Calculated properties

r2SCAN with hybrid band edges gives the a-Ca0.6Si0.4O1.4/GaN interface (remark: a learned potential made the glass; this method failed a lab check: barrier for electrons) a conduction band offset (CBO, the insulator relative to the semiconductor) of 2.46 eV.